Simulation summary

Ba6NiBi2 (space group Amm2); r2SCAN meta-GGA; net magnetic moment 0.00 μB/formula unit
Rb$_2$OsO$_5$ (space group I4mm, no. 107); r2SCAN meta-GGA; net magnetic moment 0.00 μB/formula unit
NaAl$_3$O$_6$H$_2$ (space group R$\bar{3}$m, no. 166); r2SCAN meta-GGA; net magnetic moment 0.00 μB/formula unit
B2 HfCo (space group Pm$\bar{3}$m, no. 221); HSE06 hybrid DFT; net magnetic moment 1.0 μB/formula unit
EuMoO4Br (space group C2/m); r2SCAN meta-GGA (remark: the magnetic order is undecided); net magnetic moment 0.00 μB/formula unit
HfWVIrO$_8$ (space group Pmmm, no. 47); r²SCAN+rVV10; net magnetic moment 0.26 μB/formula unit
WTi2S6 (space group P-31m); DFT-LDA; net magnetic moment 0.00 μB/formula unit
Sc$_5$SiTe$_5$ (space group C2/m, no. 12); r²SCAN+rVV10; net magnetic moment 0.00 μB/formula unit
KNa(NO$_3$)$_2$ (space group Cc, no. 9); r²SCANh; net magnetic moment 0.00 μB/formula unit
Sr$_{23}$PtNb$_4$O$_{32}$ (space group Cm, no. 8); r2SCAN meta-GGA; net magnetic moment 0.00 μB/formula unit
MnCuCdAl (space group P4mm, no. 99); r2SCAN meta-GGA (remark: another spin order may be lower); net magnetic moment 3.12 μB/formula unit
TiNbCo$_4$ (space group F$\bar{4}$3m, no. 216); TPSS; net magnetic moment 1.24 μB/formula unit
RbNiO$_2$ (space group P$\bar{1}$, no. 2); r2SCAN meta-GGA; net magnetic moment 0.00 μB/formula unit
La$_2$MnFeO$_6$ (space group R$\bar{3}$, no. 148); r2SCAN meta-GGA (remark: not the ground state); net magnetic moment 1.0 μB/formula unit
Ti$_3$SiN$_2$ (space group P6$_3$/mmc, no. 194); r2SCAN meta-GGA; net magnetic moment 0.00 μB/formula unit
Ag$_{32}$Sn$_7$IrSe$_{32}$ (space group Cm, no. 8); r²SCAN+rVV10; net magnetic moment 0.00 μB/formula unit